[DFT-PBEsol] CdAlPS (space group R3m): elastic Debye temperature = 338.7 K
[DFT-PBEsol] orthorhombic Np: elastic Debye temperature = 301.8 K; vs experiment: Debye temperature = 188 K (low-temperature value)
[DFT-PBEsol] InMnGaF6 (space group P312): elastic Debye temperature = 224.4 K
[DFT-PBEsol] ScAsO3 (space group R3m): elastic Debye temperature = 388.5 K